Calculated properties

Within r2SCAN+rVV10 shifted to the HSE06 gap, CrTeBr in P3m1, no. 156 is found to have a long-wavelength index of refraction of 2.76, an electronic contribution to the dielectric constant of 7.61, a refractive index at a wavelength of 589 nm of 3.33, an optical birefringence (λ → ∞) of 0.352, a 589 nm birefringence of 0.495 and an energy at which direct absorption first reaches 1 per micrometre of 2.24 eV. Within r2SCAN+U shifted to the HSE06 gap, SnV2(PO4)3 in C2 is found to have a long-wavelength index of refraction of 1.93, an electronic contribution to the dielectric constant of 3.71, a refractive index at a wavelength of 589 nm of 2.17, an optical birefringence (λ → ∞) of 0.108, a 589 nm birefringence of 0.209 and an energy at which direct absorption first reaches 1 per micrometre of 1.99 eV.